First-principles data

| Crystal | Symmetry | Theory | Remark | Result |
|---|---|---|---|---|
| trigonal Li2Zr3Ta2C4N2 | P-3m1 | r²SCAN | - | volume of the conventional unit cell (13 atoms) 148.2 Å³; volume per atom 11.40 Å³ |
| tetragonal Hf2Zn | I4/mmm | GGA-PBEsol | - | volume of the conventional unit cell 114.3 Å³; number of formula units Z 2 |
| orthorhombic CuMnCl4 | Cmmm | AM05 | doubtful: it relaxed to a cell whose proportions differ from the given one's by over 8% | volume of the conventional unit cell (12 atoms) 274.2 Å³ |
| tetragonal NdNiRuSb2 | P4/nmm | r²SCAN | - | volume of the conventional unit cell (Z = 2) 203.1 Å³; volume per atom 20.31 Å³ |
| triclinic BiTeS4 | P1 | r2SCAN+rVV10 | - | volume of the conventional unit cell 1302 Å³; number of atoms in the cell 48 |
| rhombohedral V3Fe5 | R32 | r²SCAN | doubtful | volume of the conventional unit cell (hexagonal axes) 294.8 Å³; number of atoms in the cell 24; volume per atom 12.28 Å³ |
| triclinic Zn4Sn3GeN8 | P1 | PET-OMat-S+D3(BJ) (machine-learned potential) | - | volume of the conventional unit cell 208.8 Å³; number of formula units Z 1 |
| monoclinic InNi3Sn3 | Cm | GGA-PBEsol | - | volume of the conventional unit cell (Z = 2) 244.1 Å³ |
| tetragonal Ta2Co3Ni3Al4 | I4/mmm | HSE12s | - | volume of the conventional unit cell (Z = 2) 292.4 Å³ |
| monoclinic SrP3 | C2/m | r²SCAN | - | volume of the conventional unit cell 356.6 Å³; number of formula units Z 4 |
| RhAuSb6 | C2/m | r2SCAN+rVV10 | - | volume of the conventional unit cell 857.9 Å³; number of atoms in the cell 32 |
| BaAu2Zn2In | P-3m1 | r²SCAN | - | volume of the conventional unit cell 138.2 Å³; number of formula units Z 1 |
| trigonal CaSnSeO6 | P312 | r²SCAN | - | volume of the conventional unit cell 113.5 Å³; number of formula units Z 1 |
| orthorhombic Ba2Sr3Au2O8 | Fmm2 | GGA-PBEsol | - | volume of the conventional unit cell 948.3 Å³; number of formula units Z 4; volume per atom 15.80 Å³ |
| monoclinic SnTiMoSe6 | Cm | rev-vdW-DF2 | - | volume of the conventional unit cell (18 atoms) 405.9 Å³ |
| Ta2Nb2HfC5 | C2/m | r²SCAN | - | volume of the conventional unit cell (20 atoms) 228.5 Å³; volume per atom 11.42 Å³ |
| LiPSe2 | Cc | PW91 | - | volume of the conventional unit cell (Z = 4) 349.8 Å³ |
| hexagonal ScAg3In2 | P-62m | r²SCAN | - | volume of the conventional unit cell (6 atoms) 119.4 Å³; volume per atom 19.90 Å³ |
| trigonal SiSn | P3m1 | GFN1-xTB (tight binding) | - | volume of the conventional unit cell (6 atoms) 161.8 Å³ |
| tetragonal ditantalum boride | I4/mcm | r²SCAN | - | volume of the conventional unit cell 163.0 Å³; number of formula units Z 4 |
| HfCr2 | Fd-3m | PET-OMat-S (machine-learned potential) | - | volume of the conventional unit cell 356.3 Å³; number of formula units Z 8 |
| SnSi4GeC4 | Cm | r²SCAN | - | volume of the conventional unit cell (20 atoms) 261.4 Å³ |
| monoclinic Fr5Br2I3 | C2/m | GGA-PBEsol | - | volume of the conventional unit cell 1096 Å³; number of formula units Z 2 |
| orthorhombic TiMo2CrB4 | Amm2 | GGA-PBE | - | volume of the conventional unit cell (Z = 2) 158.0 Å³ |